rhombohedral TiP3TeO12 in R3c; DFT (r2SCAN); electrons per atom (filled shells, Ti 3d) 1.9; band centre from the Fermi level (filled shells, Ti 3d) -5.72 eV; electrons per atom (filled shells, P 3p) 1.0; band centre from the Fermi level (filled shells, P 3p) -6.95 eV; electrons per atom (filled shells, Te 5s) 1.3; band centre from the Fermi level (filled shells, Te 5s) -9.89 eV